According to r2SCAN, with independent particles, Hf6N5 (space group C2/m) has a film's extinction coefficient k at 193 nm of 1.23, a film's refractive index n at 193 nm of 2.15 and a thickness for an optical density of 3 at 193 nm of 85 nm.
At the r2SCAN+rVV10 level, LiPbSb (space group P4/nmm) shows a field gradient Vzz (Li) of -0.006 ×10²¹ V/m², a field gradient's asymmetry (Li) of 0.00, a quadrupole coupling size (Li) of 0.0061 MHz, a highest NQR line (Li) of 0.0031 MHz, a field gradient Vzz (Pb) of -15.4 ×10²¹ V/m² and a field gradient's asymmetry (Pb) of 0.00.
According to HSE06 hybrid DFT, Zn substituting for Ga at the Pt(001)/GaN(0001) interface (1.42 × 10¹⁴ atoms per square centimeter) (remark: a lone dopant may differ; an idealized interface; the same calculation in r2SCAN failed its lab check on Si and Ge) has an energy relative to the main interface site (in place of Ga, in the interior of GaN) of 0.98 eV, an energy relative to the main interface site (in place of Ga, in the third atomic layer of GaN) of 0.34 eV and an energy relative to the main interface site (in place of Ga, in the first atomic layer of GaN) of 0.00 eV.
According to HSE06 hybrid DFT, InAl2N3 (space group Cc) has a computed band gap of 3.22 eV.
According to HSE06+D3, Au2SnBr6 (space group R-3) (under 4 GPa) has a lowest optical phonon at the zone centre (negative if imaginary) of 36.61 cm⁻¹.
At the RPA@r2SCAN level, SrIn5 (space group P6/mmm) (remark: doubtful: it includes the strain energy of another functional's geometry) shows a formation energy of -0.24 eV per atom.
At the rev-vdW-DF2 level, SnGe6Se3Te4 (space group R3m) shows a volume of 26.2 Å³ per atom.
According to HSE06 hybrid DFT, hexagonal close-packed Ti (+0.5% [11-20] uniaxial strain) has a density of states within about 0.2 eV of the Fermi level of 0.566 states/eV per atom, a mean Fermi velocity of 4.206 10⁵ m/s, an energy relative to the unstrained cell of 0.220 meV/atom and a uniaxial stress, positive in tension of 0.718 GPa.